First-principles data

With DFT (r2SCAN), we obtain for Ti4MoC5 [R-3m] a bulk modulus B0 of 282 GPa. With DFT (r2SCAN), we obtain for ScMgZr2O [P4/mmm] a bulk modulus B0 of 113 GPa. Calculations on YPt2Au [I4/mmm] with DFT (r2SCAN) yield a bulk modulus B0 of 159 GPa. With DFT (r2SCAN), we obtain for La4Sn5Ge2 [P2/m] a bulk modulus B0 of 61 GPa. With DFT (r2SCAN), we obtain for La2YIn [P4/mmm] a bulk modulus B0 of 42 GPa. Calculations on BaCaPH [P63mc] with PET-OMat-S+D3(BJ) (machine-learned potential) yield a bulk modulus B0 of 34 GPa. With r2SCAN+rVV10, we obtain for Li2SrSiTe4 [Pnma] a bulk modulus B0 of 22 GPa. Calculations on Tb3NiSi2 [Pnma] with DFT (r2SCAN) yield a bulk modulus B0 of 83 GPa.